Computed values

Crystal  Symmetry  Case  observed  Theory  Result
cubic Cs2NaZnF6  Fm-3m  at p = 4 GPa  -  SevenNet-l3i5 (machine-learned potential)  lowest optical phonon frequency at Γ (imaginary shown as negative) 71.01 cm⁻¹
bromellite (beryllium oxide)  -  -  thermal conductivity 270 W/(m K) (ceramic, 298 to 573 K), thermal conductivity 370 W/(m K) (bromellite, in the basal plane), thermal conductivity 250 W/(m K) (substrate)  PBEsol  lowest optical phonon frequency at Γ (imaginary shown as negative) 324.0 cm⁻¹; κ_l,avg (300 K) 357.5 W/(m K); lattice thermal conductivity κ_⊥ (normal to c) at 300 K 358.3 W/(m K); κ_ph ∥ c at 300 K 355.9 W/(m K); orientation-averaged phonon thermal conductivity at 300 K for isotopically pure material 364.9 W/(m K)
Pb2GeSn  P3m1  -  -  LDA  lowest optical phonon frequency at Γ (imaginary shown as negative) 22.46 cm⁻¹
orthorhombic WCoPt  Imm2  ε_[010] = +2%, uniaxial  -  PET-OMat-S (machine-learned potential)  lowest optical phonon frequency at Γ (imaginary shown as negative) 109.2 cm⁻¹
orthorhombic K2Mg3PbP4  C222  -  -  r2SCAN  lowest optical phonon frequency at Γ (imaginary shown as negative) 47.58 cm⁻¹
CaTi2Ir2  I4/mmm  at 5 GPa  -  r2SCAN  lowest optical phonon frequency at Γ (imaginary shown as negative) 112.9 cm⁻¹
trigonal BaSrCd2O2S2  P3m1  -  -  r²SCAN+D3(BJ)  lowest optical phonon frequency at Γ (imaginary shown as negative) 51.22 cm⁻¹; direction-averaged optical dielectric constant 4.527; static refractive index n(0) averaged over directions 2.128; optical anisotropy Δn (n_e − n_o) -0.143
tetragonal FeNiCu2  I-4m2  -  -  MACE-MPA-0 (machine-learned potential)  lowest optical phonon frequency at Γ (imaginary shown as negative) 164.2 cm⁻¹